| Compound | Space group | Method | Wavelength of the dip in reflectivity [nm] | R at the reflectance dip [%] |
|---|---|---|---|---|
| Pt-Zn-In compound Pt2ZnIn | P4/mmm | DFT (r2SCAN) | 560 | 42 |